Within r2SCAN, Sc$_3$CoGa$_3$Si$_2$ [P$\bar{6}$2m, no. 189] is found to have a zz component of the Si electric-field-gradient tensor in its principal axis system of -3.21 ×10²¹ V/m² and a silicon electric field gradient (EFG) asymmetry parameter of 0.00.